Computed values

r2SCAN+U run on F8Rb3W [#36] finished: depth of the other spin channel's band edge below the valence band maximum = 1.18 eV, width of the fully spin-polarized energy window above the CBM = 0.59 eV
r2SCAN run on Ni4ZnZr [#216] finished: average volume per atom = 12.6 Å3/atom
HSE06 run on ferroelectric orthorhombic HfO2, complex of a La-for-Hf substitution and a Zr-for-Hf substitution (LaHf–ZrHf) (remark: the host may rearrange around La_Hf–Zr_Hf(+1)) finished: donor level (+1/0) above Ev = 0.57 eV, donor level (+1/0) below Ec = 5.52 eV
HSE06+D3 run on face-centered cubic Ar, P = 3 GPa (remark: doubtful) finished: hole effective mass (harmonic mean over directions) = 1.759 mₑ
r2SCAN with HSE06 band edges run on Mg2Se4Si [#62], Li-for-Mg substitution (LiMg), multiplicity 4, Wyckoff letter c, fractional position 0.23, 0.25, 0.49 (remark: further charges may be stable) finished: number of singly occupied orbitals in the 0 charge state = 1, number of singly occupied orbitals in the -1 charge state = 0.00
r2SCAN+rVV10 run on cubic Na(110) grown on cubic FeRh(110) finished: W_sep = 1.47 J/m², shortest interfacial contact distance = 2.88 Å, work function of Na minus that of FeRh = -1.94 eV
HSE06 run on RuPSe [P21/c], (001) surface, ending in P over Se, from the bulk band edges finished: surface electron affinity (EA) = 4.83 eV
r2SCAN run on Ag6In2Mg [#136] finished: DOS(EF) = 0.27 per eV per atom
r2SCAN run on Ga3Sc10Te3 [#189] finished: average volume per atom = 21.7 Å3/atom
r2SCAN run on ordered Hf2Ni2GaSb0.5As0.5 [#82] finished: formation energy = -0.75 eV/atom
PBEsol run on (10-11) N2Nb2Zr surface [#194] finished: workfunction = 3.64 eV
PET-OMat-S (machine-learned potential) run on Br3Cl2GeIRb2 [#8] finished: lowest zone-center optical phonon frequency (negative if imaginary) = 22.49 cm⁻¹